lithium barium hafnium oxide (Li2BaHfO4) (I-42m) by hybrid DFT (HSE06) => lowest optical phonon at the zone centre (negative if imaginary) 127.0 cm⁻¹
SrP8N14 (Cmcm) by DFT (r2SCAN) => electronic permittivity 3.89, ionic permittivity 4.84, refractive index 1.97, birefringence 0.045, reflectance below the gap 0.107, electronic polarisability 31.6 Å³ per formula unit
GeSe(100) (Pnma)/Lu2Si2O7(010) (C2/m) by r2SCAN+rVV10 with HSE06 band edges => valence offset (film less substrate) 2.90 eV, conduction offset (film less substrate) -2.49 eV
BAs, interstitial nickel (Ni_i) diffusion, zinc-blende, neutral charge state by CCSD(T) embedded in RPA+ (remark: The region's orbitals weren't clearly set apart from the rest in both structures, so the two regions may not be alike; It changes RPA+ by unusually much, and no larger region or basis confirmed that; this method missed its lab check) => migration barrier (in all three dimensions) 0.79 eV
CuAuSn (I4/mmm) by DFT (r2SCAN) => colour CIELAB (L*) 90, colour CIELAB (a*) 0.00, colour CIELAB (b*) 6, colour CIELAB (C*) 6
HfAuAl intermetallic (F-43m) by DFT-PBEsol (remark: doubtful: two programs disagree under PBEsol) => hole mass (harmonic mean over directions) 1.014 m_e
Ga3Zn3Te2SeI3 (P31m) by r2SCAN+D3(BJ) => lowest optical phonon at the zone centre (negative if imaginary) 44.39 cm⁻¹
La2Pt6GeB (I4mm) by DFT (r2SCAN) => permittivity at 633 nm (ε1) -4.9, permittivity at 633 nm (ε2) 22
beryllium manganese oxide (Be2Mn3O8) (R-3m) by r2SCAN+U => bulk modulus 176 GPa
lanthanum nickel gallium arsenide (La2Ni4GaAs3) (P-4m2) by DFT (r2SCAN) => mean interband ε2 from 800 to 2500 nm 23
a-InGaZnO4, Pb on the In site, average over sites by DFT (r2SCAN) (remark: the same calculation in HSE06 failed its lab check; a learned potential made the glass) => transition level above valence band (+1/0) 1.15 eV, transition level above valence band (0/-1) 0.96 eV, transition level above valence band (+1/-1) 1.06 eV
cadmium mercury zinc selenide (Cd2Hg2ZnSe5) (R3m), +1.2% (10-10) biaxial strain by DFT-PBEsol => lowest optical phonon at the zone centre (negative if imaginary) 20.09 cm⁻¹
VMnIrCo (Pmmm) by DFT-PBEsol => lowest optical phonon at the zone centre (negative if imaginary) 154.9 cm⁻¹
CuZn5 intermetallic (P-62m) by DFT (r2SCAN) => interband ε2 (0.5 eV) 66, interband ε2 (0.75 eV) 18, interband ε2 (1 eV) 6.6, interband ε2 (1.25 eV) 4.3, interband ε2 (1.5 eV) 11, interband ε2 (2 eV) 43
lithium beryllium oxide (Li6Be2O5) (P-1) by evGW0 => calculated band gap 8.84 eV
Na2Fe(HPO3)2 (Pnma) by r2SCAN+U => mean Bader basin volume (Na) 8.8 Å³, mean Bader basin volume (Fe) 9.5 Å³, mean Bader basin volume (H) 10.0 Å³, mean Bader basin volume (P) 3.6 Å³, mean Bader basin volume (O) 16.2 Å³